compound & symmetry & functional & volume of the unit cell (10 atoms) [Å³] & volume per atom [Å³] \\
\hline
In₂BiSbTe₆ & Pm & r²SCAN+D3(BJ) & 326.7 & 32.67 \\